Calculations on tetragonal Al3Zr [P4/mmm, #123] (partner: Al(001)) with r2SCAN+rVV10 yield a r2SCAN+rVV10 work of adhesion Wad with Al(001) of 3.20 J/m² and a wetting ratio Wad/2γ with Al(001) (r²SCAN+rVV10) of 1.31.